Computed values

phonons alone in PBEsol, with the spins held in order, at 300 K run on Mn5Co6Si (Immm) finished: ρ_ph(300 K) = 26.38 uOhm cm